Simulation summary

Compound; Symmetry; System; Theory; Remark; Result
In40O60 glass; -; In-site Mo, mean over sites; HSE06 hybrid DFT; "this method failed its lab check; a learned potential made the glass"; "(3+/2+) charge transition level above the VBM 1.87 eV; (3+/2+) charge transition level below the CBM 0.25 eV"
monoclinic Li3Zn2SbO6; C2/m, #12; Sb-site Si; r2SCAN with HSE06 band edges; further charges may be stable; "(0/-) charge transition level above the VBM 1.44 eV; (0/-) charge transition level below the CBM 3.10 eV"
monoclinic HfO2; P21/c; S on O's site next to interstitial Li; PBE0; "some electrons of S_O–Li_i(0) may be the host's own; a level of S_O–Li_i may be missing"; (+/0) charge transition level above the VBM 5.65 eV
monoclinic MgPSeS2; C2/m, #12; Mg monovacancy; r2SCAN+rVV10 with HSE06 band edges; further charges may be stable; "(-/2-) charge transition level above the VBM 1.22 eV; (-/2-) charge transition level below the CBM 2.23 eV"